{"formula": "TiVCr", "sg": "Imma", "xc": "r²SCAN", "unsigned quadrupole coupling constant (QCC) of V [MHz]": 1.15, "highest nuclear quadrupole resonance frequency of vanadium [MHz]": 0.236, "electric field gradient V_zz at Cr [×10²¹ V/m²]": 2.19, "EFG asymmetry parameter η at the Cr site": 0.52, "unsigned quadrupole coupling constant (QCC) of Cr [MHz]": 7.95, "highest nuclear quadrupole resonance frequency of chromium [MHz]": 4.15}
{"formula": "C10H8O4", "sg": "P-1", "xc": "r2SCAN+rVV10 shifted to the HSE06 gap", "refractive index along the a axis at 589 nm": 1.56, "refractive index at 589 nm nearly normal to the ac plane": 1.98, "refractive index at 589 nm at 9° to the c axis": 2.47}
{"formula": "Zr2FeNiSb2", "sg": "R3m", "xc": "r²SCAN", "Pugh's ductility index (B/G)": 1.72, "compressional wave velocity [km s⁻¹]": 5.58, "transverse sound velocity [km s⁻¹]": 3.20, "average speed of sound [km s⁻¹]": 3.55, "Θ_D [K]": 397, "κ_min [W m-1 K-1]": 0.94}
{"formula": "Cu3MgTe4", "sg": "P-43m", "xc": "r²SCAN", "Re ε_r at 633 nm wavelength": -2.4, "optical dielectric constant (imaginary part, 633 nm)": 1.5}
{"formula": "HfTiZnIn", "sg": "P4mm", "case": "+2.4% biaxial strain in the (001) plane", "xc": "PET-OMAD-S (machine-learned potential)", "strain energy [meV per atom]": 6.250, "average in-plane stress (tensile positive) [GPa]": 2.107}
{"formula": "Rh2Zn11", "sg": "I-43m", "xc": "r²SCAN", "remark": "metallic, and in good metals electrons carry most of the heat", "electronic contribution to the thermal conductivity at 300 K (Wiedemann–Franz law) [W m-1 K-1]": 31, "Pugh's ductility index (B/G)": 2.25, "compressional wave velocity [km s⁻¹]": 4.74, "transverse sound velocity [km s⁻¹]": 2.51, "average speed of sound [km s⁻¹]": 2.80, "Θ_D [K]": 346, "κ_min [W m-1 K-1]": 0.94}
{"formula": "Pb2MgI6", "sg": "C2/m", "xc": "r2SCAN+rVV10", "energy cost of exfoliation per unit area (ΔE_exf) [meV/Å²]": 10.8, "exfoliation energy [meV per atom]": 62, "exfoliation energy from a more stable stacking [meV/Å²]": 11.3}
{"formula": "BSe", "sg": "R-3m", "case": "2 GPa", "xc": "r2SCAN+D3(BJ)", "CBM effective mass [m_e]": 0.33}
{"formula": "monoclinic wolframite-type CuWO4", "sg": "P2/c", "xc": "r2SCAN+U", "ρ [g/cc]": 7.90, "formation energy with respect to competing phases [meV per atom]": 11, "experiment": "CuWO4 (P-1): density 7.5 g/cm³ (298 K)"}
{"formula": "Hf3Zr3VBi2", "sg": "P-62m", "xc": "SOGGA", "ΔE_f [eV/atom]": -0.3}
{"formula": "La2AuO4", "sg": "Cmce", "xc": "r²SCAN", "remark": "has imaginary modes; without LO-TO splitting", "highest optical phonon frequency at Γ [cm^-1]": 522}
{"formula": "RuSi4P4", "sg": "P1", "case": "conduction-band electrons", "xc": "HSE06+SOC", "Seebeck coefficient S at T = 600 K and doping concentration 1e+18 cm⁻³ [μV/K]": -616, "Seebeck coefficient S at T = 600 K and doping concentration 1e+19 cm⁻³ [μV/K]": -419, "Seebeck coefficient S at T = 600 K and doping concentration 1e+20 cm⁻³ [μV/K]": -236, "Seebeck coefficient S at T = 600 K and doping concentration 1e+21 cm⁻³ [μV/K]": -105}